Compound; Space group; System; Functional; Splitting of the conduction edge between the spins by G0W0 from HSE06 with spin-orbit coupling [eV]; Margin from the conduction edge up to the lowest empty d level by G0W0 from HSE06 with spin-orbit coupling [eV]
KCrSe; P4/nmm; start: HSE06; spin-polarised G0W0 from HSE06 (with PBE+U's spin-orbit coupling added); 0.00; 3.03